TiAl (110) (P4/mmm) on a HgCdTe₂ (001) (P4̄m2) [zincblende (100)] substrate by r2SCAN+rVV10 -> shortest nearest-neighbor distance across the interface 2.72 Å, interface dipole -0.28 eV
Ti (0001) (P6₃/mmc) on a Zr₃GeO₈ (101) (I4̄2m) substrate by r2SCAN+rVV10 -> shortest nearest-neighbor distance across the interface 2.01 Å, interface dipole 1.73 eV
Pm-3m CoGa(111) on I4/mcm TlInSe2(100) by r2SCAN+rVV10 -> shortest nearest-neighbor distance across the interface 2.29 Å, interface dipole -0.61 eV
P-31m Ta2N(10-10) on P21/m ZrS3(001) by r2SCAN+rVV10 -> shortest nearest-neighbor distance across the interface 2.51 Å, interface dipole -0.64 eV